Calculations on Cu2F6Fe [P1] with r2SCAN+U yield a total magnetic moment of 0.00 μB/formula unit.
With r2SCAN meta-GGA, we obtain for GaO6Sr3Y [R-3c] a total magnetic moment of 0.00 μB/formula unit.
With HSE06 hybrid DFT, we obtain for AgFe2GaTe4 [C2] (remark: another spin order may be lower) a total magnetic moment of 8.0 μB/formula unit.
With PBE+D3, we obtain for monoclinic copper(II) fluoride [P21/c] (remark: in its own antiferromagnetic order) a total magnetic moment of 0.00 μB/formula unit.
With r2SCAN+rVV10, we obtain for BiFSb [P21/c] a total magnetic moment of 0.00 μB/formula unit.
Calculations on F4Li2V [Imma] with r2SCAN+U yield a total magnetic moment of 0.00 μB/formula unit.
With HSEsol, we obtain for As8In8OS31 [P1] a total magnetic moment of 0.00 μB/formula unit.
Calculations on Ba2FeO2F2 [I4/mmm] with HSE06 hybrid DFT (remark: another spin order may be lower) yield a total magnetic moment of 4.00 μB/formula unit.